Calculated properties

MoNb3S8Tm (space group P63/mmc, No. 194) was studied in r2SCAN, where its unit cell volume (Z = 2) equals 519.0 Å³. Within r2SCAN, Ge4K3Na3O (space group P63mc, No. 186) is found to have a unit cell volume of 675.8 Å³ and a number of atoms in the cell of 22.